Computed values

Task: estimate the PBEsol result for MoAs2 [C2/m, monoclinic] (P = 10 GPa).
Answer: lowest optical phonon at the zone centre (negative if imaginary) 149.5 cm⁻¹, mean linear thermal expansion coefficient at 300 K 5.794 10⁻⁶/K, mean Grüneisen parameter at 300 K 1.429, heat capacity at constant pressure at 300 K 69.51 J/(mol K) and entropy at 298.15 K 81.69 J/(mol K)

Task: estimate the PET-OMAD-S (machine-learned potential) result for B2CSe [I-42d].
Answer: lowest optical phonon at the zone centre (negative if imaginary) 253.9 cm⁻¹, mean linear thermal expansion coefficient at 300 K 2.847 10⁻⁶/K, thermal expansion coefficient across the c axis at 300 K 4.517 10⁻⁶/K, thermal expansion coefficient along the c axis at 300 K -0.494 10⁻⁶/K, mean Grüneisen parameter at 300 K 0.706 and heat capacity at constant pressure at 300 K 56.56 J/(mol K)

Task: estimate the PBEsol result for PtLuSi [Pnma, orthorhombic].
Answer: lowest optical phonon at the zone centre (negative if imaginary) 82.48 cm⁻¹, mean linear thermal expansion coefficient at 300 K 8.922 10⁻⁶/K, mean Grüneisen parameter at 300 K 1.825, heat capacity at constant pressure at 300 K 71.73 J/(mol K) and entropy at 298.15 K 107.31 J/(mol K)

Q: What does r2SCAN give for ordered Al0.4In0.6N [Imm2, orthorhombic]?
A: The lowest optical phonon at the zone centre (negative if imaginary) is 88.52 cm⁻¹, the mean linear thermal expansion coefficient at 300 K is 3.365 10⁻⁶/K, the mean Grüneisen parameter at 300 K is 0.754, the heat capacity at constant pressure at 300 K is 35.64 J/(mol K) and the entropy at 298.15 K is 34.98 J/(mol K).

Q: What does PET-OMAD-S (machine-learned potential) give for MoSi [P4/nmm]?
A: The lowest optical phonon at the zone centre (negative if imaginary) is 207.1 cm⁻¹, the mean linear thermal expansion coefficient at 300 K is 7.040 10⁻⁶/K, the thermal expansion coefficient across the c axis at 300 K is 6.402 10⁻⁶/K, the thermal expansion coefficient along the c axis at 300 K is 8.316 10⁻⁶/K, the mean Grüneisen parameter at 300 K is 1.666 and the heat capacity at constant pressure at 300 K is 44.40 J/(mol K).

Task: estimate the PET-OMAD-S (machine-learned potential) result for ordered W0.5Mo0.5Pt [Pmmm, orthorhombic].
Answer: lowest optical phonon at the zone centre (negative if imaginary) 101.1 cm⁻¹, mean linear thermal expansion coefficient at 300 K 7.760 10⁻⁶/K, mean Grüneisen parameter at 300 K 2.583, heat capacity at constant pressure at 300 K 48.70 J/(mol K) and entropy at 298.15 K 71.88 J/(mol K)

Task: estimate the PBEsol result for AgAuYIn [F-43m, cubic].
Answer: lowest optical phonon at the zone centre (negative if imaginary) 79.50 cm⁻¹, mean linear thermal expansion coefficient at 300 K 15.79 10⁻⁶/K, mean Grüneisen parameter at 300 K 2.324, heat capacity at constant pressure at 300 K 101.80 J/(mol K) and entropy at 298.15 K 188.00 J/(mol K)

Task: estimate the r2SCAN result for C15 V2Ta.
Answer: lowest optical phonon at the zone centre (negative if imaginary) 147.3 cm⁻¹, mean linear thermal expansion coefficient at 300 K 6.737 10⁻⁶/K, mean Grüneisen parameter at 300 K 1.587, heat capacity at constant pressure at 300 K 72.18 J/(mol K) and entropy at 298.15 K 91.44 J/(mol K)

Task: estimate the PBEsol result for Hf2SnSiO8 [Cmmm, orthorhombic].
Answer: lowest optical phonon at the zone centre (negative if imaginary) 77.40 cm⁻¹, mean electronic relative permittivity 4.482, mean linear thermal expansion coefficient at 300 K 3.419 10⁻⁶/K, mean Grüneisen parameter at 300 K 0.855, heat capacity at constant pressure at 300 K 220.0 J/(mol K) and entropy at 298.15 K 205.1 J/(mol K)

Q: What does PET-OMAD-S (machine-learned potential) give for Al5ScN6 [P31m, trigonal]?
A: The lowest optical phonon at the zone centre (negative if imaginary) is 217.7 cm⁻¹, the mean linear thermal expansion coefficient at 300 K is 3.157 10⁻⁶/K, the mean Grüneisen parameter at 300 K is 0.726, the heat capacity at constant pressure at 300 K is 192.2 J/(mol K) and the entropy at 298.15 K is 137.4 J/(mol K).

Q: What does PET-OMAD-S (machine-learned potential) give for Hf2MoPt [Fm-3m]?
A: The lowest optical phonon at the zone centre (negative if imaginary) is 129.6 cm⁻¹, the mean linear thermal expansion coefficient at 300 K is 7.638 10⁻⁶/K, the mean Grüneisen parameter at 300 K is 1.782, the heat capacity at constant pressure at 300 K is 97.36 J/(mol K) and the entropy at 298.15 K is 151.04 J/(mol K).

Task: estimate the PBEsol result for WTa [Fd-3m, cubic].
Answer: lowest optical phonon at the zone centre (negative if imaginary) 165.5 cm⁻¹, mean linear thermal expansion coefficient at 300 K 5.310 10⁻⁶/K, mean Grüneisen parameter at 300 K 1.728, heat capacity at constant pressure at 300 K 49.06 J/(mol K) and entropy at 298.15 K 69.80 J/(mol K)